DFT results

compound  symmetry  method  result  measured
Sc<sub>2</sub>Zr<sub>4</sub>In<sub>3</sub>C<sub>3</sub>  C2/c, #15  r2SCAN  E<sub>hull</sub> 48 meV atom⁻¹; energy of cohesion 5.85 eV per atom; electronic density of states at the Fermi level N(E<sub>F</sub>) 0.46 per eV per atom; bare linear specific-heat coefficient γ<sub>b</sub> 13.0 mJ/(mol K²); density 6.27 g cm⁻³  -
NbSe<sub>3</sub>  P2<sub>1</sub>/m, #11  r2SCAN+rVV10  E<sub>hull</sub> 0.0 meV atom⁻¹; energy of cohesion 4.52 eV per atom; electronic density of states at the Fermi level N(E<sub>F</sub>) 0.17 per eV per atom; bare linear specific-heat coefficient γ<sub>b</sub> 1.56 mJ/(mol K²); density 6.30 g cm⁻³  NbSe3 (monoclinic, Pm): density 6.406 g/cm³
CaCuZnGa<sub>2</sub>  I-4m2, #119  r2SCAN  E<sub>hull</sub> 41 meV atom⁻¹; energy of cohesion 2.99 eV per atom; electronic density of states at the Fermi level N(E<sub>F</sub>) 0.39 per eV per atom; bare linear specific-heat coefficient γ<sub>b</sub> 4.65 mJ/(mol K²); density 5.64 g cm⁻³  -
Sr<sub>3</sub>CaRh  Ima2, #46  r2SCAN  E<sub>hull</sub> 31 meV atom⁻¹; energy of cohesion 2.76 eV per atom; electronic density of states at the Fermi level N(E<sub>F</sub>) 0.58 per eV per atom; bare linear specific-heat coefficient γ<sub>b</sub> 6.85 mJ/(mol K²); density 3.36 g cm⁻³  -
HfGa<sub>2</sub>Al<sub>6</sub>  C2/m, #12  r2SCAN  E<sub>hull</sub> 87 meV atom⁻¹; energy of cohesion 3.85 eV per atom; electronic density of states at the Fermi level N(E<sub>F</sub>) 0.35 per eV per atom; bare linear specific-heat coefficient γ<sub>b</sub> 7.38 mJ/(mol K²); density 5.30 g cm⁻³; DFT+SOC formation energy -0.113 eV per atom  -
Y<sub>3</sub>Ga<sub>3</sub>Al  C2/m, #12  r2SCAN  E<sub>hull</sub> 7 meV atom⁻¹; energy of cohesion 4.22 eV per atom; electronic density of states at the Fermi level N(E<sub>F</sub>) 0.39 per eV per atom; bare linear specific-heat coefficient γ<sub>b</sub> 6.51 mJ/(mol K²); density 5.34 g cm⁻³  -
Sc2Sn  Cmcm  r2SCAN  E<sub>hull</sub> 95 meV atom⁻¹; energy of cohesion 4.35 eV per atom; electronic density of states at the Fermi level N(E<sub>F</sub>) 0.69 per eV per atom; bare linear specific-heat coefficient γ<sub>b</sub> 4.86 mJ/(mol K²); density 5.06 g cm⁻³; DFT+SOC formation energy -0.578 eV per atom  -
CoMn<sub>2</sub>RuN<sub>4</sub>  P1, #1  r2SCAN  E<sub>hull</sub> 156 meV atom⁻¹; energy of cohesion 4.72 eV per atom; electronic density of states at the Fermi level N(E<sub>F</sub>) 0.44 per eV per atom; bare linear specific-heat coefficient γ<sub>b</sub> 8.24 mJ/(mol K²); density 6.41 g cm⁻³  -
Mg<sub>4</sub>AuBi  Pmc2<sub>1</sub>, #26  r2SCAN  E<sub>hull</sub> 48 meV atom⁻¹; energy of cohesion 2.45 eV per atom; electronic density of states at the Fermi level N(E<sub>F</sub>) 0.23 per eV per atom; bare linear specific-heat coefficient γ<sub>b</sub> 3.24 mJ/(mol K²); density 6.19 g cm⁻³; DFT+SOC formation energy -0.361 eV per atom  -
ScIr2Ga  Fm-3m  r2SCAN  E<sub>hull</sub> 0.0 meV atom⁻¹; energy of cohesion 6.15 eV per atom; electronic density of states at the Fermi level N(E<sub>F</sub>) 0.08 per eV per atom; bare linear specific-heat coefficient γ<sub>b</sub> 0.80 mJ/(mol K²); density 13.82 g cm⁻³; DFT+SOC formation energy -0.845 eV per atom  -
Li3Cd2IrO6  C2/m  r2SCAN  E<sub>hull</sub> 70 meV atom⁻¹; energy of cohesion 4.04 eV per atom; electronic density of states at the Fermi level N(E<sub>F</sub>) 0.15 per eV per atom; bare linear specific-heat coefficient γ<sub>b</sub> 4.3 mJ/(mol K²); density 6.71 g cm⁻³; DFT+SOC formation energy -1.467 eV per atom  -
RaPa<sub>4</sub>O<sub>10</sub>  I4/mmm, #139  r2SCAN  E<sub>hull</sub> 0.0 meV atom⁻¹; energy of cohesion 7.46 eV per atom; electronic density of states at the Fermi level N(E<sub>F</sub>) 0.28 per eV per atom; bare linear specific-heat coefficient γ<sub>b</sub> 9.8 mJ/(mol K²); density 10.06 g cm⁻³; DFT+SOC formation energy -3.786 eV per atom  -
Y<sub>3</sub>Mg<sub>3</sub>RhIr<sub>2</sub>  P-62m, #189  r2SCAN  E<sub>hull</sub> 3 meV atom⁻¹; energy of cohesion 4.83 eV per atom; electronic density of states at the Fermi level N(E<sub>F</sub>) 0.49 per eV per atom; bare linear specific-heat coefficient γ<sub>b</sub> 10.35 mJ/(mol K²); density 7.46 g cm⁻³; DFT+SOC formation energy -0.678 eV per atom  -
RhIrGe<sub>2</sub>  P2<sub>1</sub>/m, #11  r2SCAN  E<sub>hull</sub> 0.0 meV atom⁻¹; energy of cohesion 5.53 eV per atom; electronic density of states at the Fermi level N(E<sub>F</sub>) 0.48 per eV per atom; bare linear specific-heat coefficient γ<sub>b</sub> 4.52 mJ/(mol K²); density 11.87 g cm⁻³; DFT+SOC formation energy -0.441 eV per atom  -
PdAg<sub>4</sub>Sn  C2/m, #12  r2SCAN  E<sub>hull</sub> 98 meV atom⁻¹; energy of cohesion 3.21 eV per atom; electronic density of states at the Fermi level N(E<sub>F</sub>) 0.32 per eV per atom; bare linear specific-heat coefficient γ<sub>b</sub> 4.50 mJ/(mol K²); density 10.28 g cm⁻³; DFT+SOC formation energy -0.067 eV per atom  -
TaSi  Immm  r2SCAN  E<sub>hull</sub> 91 meV atom⁻¹; energy of cohesion 6.80 eV per atom; electronic density of states at the Fermi level N(E<sub>F</sub>) 0.14 per eV per atom; bare linear specific-heat coefficient γ<sub>b</sub> 0.66 mJ/(mol K²); density 10.6 g cm⁻³; DFT+SOC formation energy -0.496 eV per atom  -
Ti<sub>2</sub>Si  Pnma, #62  r2SCAN  E<sub>hull</sub> 74 meV atom⁻¹; energy of cohesion 5.32 eV per atom; electronic density of states at the Fermi level N(E<sub>F</sub>) 0.79 per eV per atom; bare linear specific-heat coefficient γ<sub>b</sub> 5.58 mJ/(mol K²); density 4.50 g cm⁻³  -
Sr2Cu4Zn5  C2/m  r2SCAN  E<sub>hull</sub> 92 meV atom⁻¹; energy of cohesion 2.52 eV per atom; electronic density of states at the Fermi level N(E<sub>F</sub>) 0.40 per eV per atom; bare linear specific-heat coefficient γ<sub>b</sub> 10.3 mJ/(mol K²); density 6.01 g cm⁻³  -
MgAg<sub>6</sub>Ga<sub>8</sub>  R-3, #148  r2SCAN  E<sub>hull</sub> 61 meV atom⁻¹; energy of cohesion 2.75 eV per atom; electronic density of states at the Fermi level N(E<sub>F</sub>) 0.29 per eV per atom; bare linear specific-heat coefficient γ<sub>b</sub> 10.2 mJ/(mol K²); density 7.56 g cm⁻³  -
La<sub>2</sub>YAg<sub>5</sub>  I4/mmm, #139  r2SCAN  E<sub>hull</sub> 100 meV atom⁻¹; energy of cohesion 3.50 eV per atom; electronic density of states at the Fermi level N(E<sub>F</sub>) 0.80 per eV per atom; bare linear specific-heat coefficient γ<sub>b</sub> 15.04 mJ/(mol K²); density 7.77 g cm⁻³  -
ZrCo<sub>4</sub>Cu  F-43m, #216  r2SCAN  E<sub>hull</sub> 57 meV atom⁻¹; energy of cohesion 4.85 eV per atom; electronic density of states at the Fermi level N(E<sub>F</sub>) 1.02 per eV per atom; bare linear specific-heat coefficient γ<sub>b</sub> 14.46 mJ/(mol K²); density 8.49 g cm⁻³  -
CaMg<sub>4</sub>  I4/m, #87  r2SCAN  E<sub>hull</sub> 67 meV atom⁻¹; energy of cohesion 1.80 eV per atom; electronic density of states at the Fermi level N(E<sub>F</sub>) 0.43 per eV per atom; bare linear specific-heat coefficient γ<sub>b</sub> 5.10 mJ/(mol K²); density 1.76 g cm⁻³  -
CaLa<sub>4</sub>Ru  P2<sub>1</sub>/m, #11  r2SCAN  E<sub>hull</sub> 103 meV atom⁻¹; energy of cohesion 4.12 eV per atom; electronic density of states at the Fermi level N(E<sub>F</sub>) 1.12 per eV per atom; bare linear specific-heat coefficient γ<sub>b</sub> 15.90 mJ/(mol K²); density 5.40 g cm⁻³  -
Mg3Rh2Pd  P4/mmm  r2SCAN  E<sub>hull</sub> 1 meV atom⁻¹; energy of cohesion 3.93 eV per atom; electronic density of states at the Fermi level N(E<sub>F</sub>) 0.35 per eV per atom; bare linear specific-heat coefficient γ<sub>b</sub> 4.98 mJ/(mol K²); density 7.10 g cm⁻³  -
VRu<sub>2</sub>Zn  P4/mmm, #123  r2SCAN  E<sub>hull</sub> 4 meV atom⁻¹; energy of cohesion 4.99 eV per atom; electronic density of states at the Fermi level N(E<sub>F</sub>) 0.68 per eV per atom; bare linear specific-heat coefficient γ<sub>b</sub> 6.44 mJ/(mol K²); density 9.94 g cm⁻³  -
CuAu<sub>3</sub>Zn<sub>6</sub>  P2<sub>1</sub>/m, #11  r2SCAN  E<sub>hull</sub> 20 meV atom⁻¹; energy of cohesion 2.47 eV per atom; electronic density of states at the Fermi level N(E<sub>F</sub>) 0.23 per eV per atom; bare linear specific-heat coefficient γ<sub>b</sub> 5.5 mJ/(mol K²); density 11.79 g cm⁻³; DFT+SOC formation energy -0.178 eV per atom  -
TiFeSb  F-43m  r2SCAN  E<sub>hull</sub> 22 meV atom⁻¹; energy of cohesion 4.32 eV per atom; electronic density of states at the Fermi level N(E<sub>F</sub>) 0.40 per eV per atom; bare linear specific-heat coefficient γ<sub>b</sub> 2.85 mJ/(mol K²); density 6.94 g cm⁻³; DFT+SOC formation energy -0.354 eV per atom  -
La<sub>3</sub>Cu<sub>2</sub>Ge<sub>4</sub>  C2/m, #12  r2SCAN  E<sub>hull</sub> 0.0 meV atom⁻¹; energy of cohesion 4.72 eV per atom; electronic density of states at the Fermi level N(E<sub>F</sub>) 0.47 per eV per atom; bare linear specific-heat coefficient γ<sub>b</sub> 9.90 mJ/(mol K²); density 6.85 g cm⁻³  -
Ce<sub>2</sub>PmSmN<sub>4</sub>  P2/m, #10  r2SCAN  E<sub>hull</sub> 0.0 meV atom⁻¹; electronic density of states at the Fermi level N(E<sub>F</sub>) 0.52 per eV per atom; bare linear specific-heat coefficient γ<sub>b</sub> 9.76 mJ/(mol K²); density 8.04 g cm⁻³; total magnetic moment without the 4f contributions of Pm and Sm 0.00 μB per formula unit  -
CuNi<sub>3</sub>O<sub>6</sub>  Cmmm, #65  r2SCAN+U  E<sub>hull</sub> 146 meV atom⁻¹; electronic density of states at the Fermi level N(E<sub>F</sub>) 0.29 per eV per atom; bare linear specific-heat coefficient γ<sub>b</sub> 6.9 mJ/(mol K²); density 5.88 g cm⁻³  -
Mg<sub>3</sub>PtZn  Pmmn, #59  r2SCAN  E<sub>hull</sub> 70 meV atom⁻¹; energy of cohesion 2.92 eV per atom; electronic density of states at the Fermi level N(E<sub>F</sub>) 0.39 per eV per atom; bare linear specific-heat coefficient γ<sub>b</sub> 4.65 mJ/(mol K²); density 6.01 g cm⁻³; DFT+SOC formation energy -0.449 eV per atom  -
Sr<sub>2</sub>Si<sub>3</sub>  Cmcm, #63  r2SCAN  E<sub>hull</sub> 22 meV atom⁻¹; energy of cohesion 3.97 eV per atom; electronic density of states at the Fermi level N(E<sub>F</sub>) 0.42 per eV per atom; bare linear specific-heat coefficient γ<sub>b</sub> 5.00 mJ/(mol K²); density 3.50 g cm⁻³  Sr2Si3 (phase not stated): density 3.197 g/cm³ (X-ray)